Simulation summary

tetragonal ordered Cd0.5Zn0.5Te (P-4m2, #115), Te_Cd, growth conditions most conducive to defect formation by r2SCAN+rVV10 with HSE06 band edges => defect formation energy E^f for a mid-gap Fermi level 1.56 eV
monoclinic niobium molybdenum telluride Nb2MoTe6 (C2/m, #12), isolated sheet, 2L by r2SCAN+D3(BJ) => cleavage energy Ecl 0.5 J m-2
yttrium aluminium monoclinic (Al2Y4O9), Co_Y, site multiplicity 4, Wyckoff letter e, coordinates 0.28 0.09 0.81 by r2SCAN with HSE06 band edges => number of unpaired electrons (q = +2) 2, number of unpaired electrons (q = +1) 3, number of unpaired electrons (q = 0) 4, number of unpaired electrons (q = -1) 3, number of unpaired electrons (q = -2) 2, number of unpaired electrons (q = -3) 1
trigonal gallium aluminum phosphide Ga2AlP3 (P3m1, #156), lattice fixed to that of Ga2AlAs3 by r²SCAN (remark: without LO-TO splitting) => maximum zone-center phonon frequency (no LO-TO splitting) 415 cm-1
tetragonal rhodium chromium antimonide Rh2CrSb (I4/mmm, #139) by r2SCAN + spin-orbit coupling => magneto-crystalline anisotropy energy density K_MCA 3.15 MJ/m³, E_MAE 1.2 meV per magnetic atom
triclinic C13H11BrO2S (P-1, #2) by r2SCAN+rVV10 => hole effective mass mh* at 21° to the [1−11] axis 21 mₑ, hole effective mass mh* at 11° to the [110] axis 25 mₑ
rhombohedral lithium thallium niobium oxide Li6TlNbO6 (R-3m, #166) by r2SCAN shifted to the HSE06 gap => optical absorption edge at 1 μm⁻¹ (direct transitions only) 4.73 eV, calculated optical absorption onset relative to Eg 0.15 eV, optical absorption edge at 10 μm⁻¹ (direct transitions only) 4.92 eV, direct contribution to the absorption coefficient at 589 nm 0.00 per μm, ideal solar conversion efficiency of a 0.5 micron thick PV cell without phonon-assisted absorption 0.0 %
K2S2O6 (P321) by r²SCAN => E_hull 27 meV/atom, energy of cohesion 4.24 eV per atom, crystal density 2.28 g cm⁻³ [measured: density 2.27 g/cm³ (hexagonal)]
half-Heusler PtYSb, Te_Sb, growth conditions most conducive to defect formation by r2SCAN with HSE06 band edges (remark: further charges may be stable) => defect formation energy E^f for a mid-gap Fermi level 0.70 eV
rhombohedral LaFeNi2 intermetallic (R-3m, #166) by r²SCAN => absorption cross section per particle volume (C_abs/V) for a small sphere immersed in water, 400 to 700 nm 14 μm²/μm³, absorption cross section per particle volume (C_abs/V) for a small sphere immersed in water, 700 to 1350 nm 4.8 μm²/μm³
monoclinic CuAl (001) on a cubic Cu3Au (100) substrate by r2SCAN+rVV10 => work of separation per unit area 3.28 J m-2, shortest interatomic distance across the interface 2.33 angstrom, contact potential difference Φ(CuAl) − Φ(Cu3Au) -0.134 eV
monoclinic ordered Sn0.5Ge0.5F3 (C2/m, #12) by HSE => calculated direct gap Eg^dir 5.93 eV, calculated band-gap energy (incl. SOC) 5.55 eV, calculated lowest direct energy gap with spin–orbit effects 5.88 eV
rhombohedral Bi2Se2S (R-3m, #166) by vdW-DF3-opt2 => total magnetic moment per atom 0.0 μB per atom
MnRhCoGe (F-43m), +1% uniaxial strain along [111] by r²SCAN => volume 13 Å³ per atom
K3(CO3)2 (Pnnm) by r²SCAN => C–O nearest-neighbor distance 1.28 angstrom, K–O nearest-neighbor distance 2.65 angstrom
hexagonal calcium arsenide Ca5As3 (P6_3/mcm, #193) by r2SCAN+rVV10 => E_hull 0.0 meV/atom, energy of cohesion 3.86 eV per atom, crystal density 3.39 g cm⁻³ [measured: density 3.42 g/cm³ (Mn5Si3 type, X-ray density, X-ray diffraction)]